Calculations on La2Ge2Bi (P4/mbm) with r²SCAN+rVV10 yield a conventional cell volume (Z = 2) of 270.9 Å³.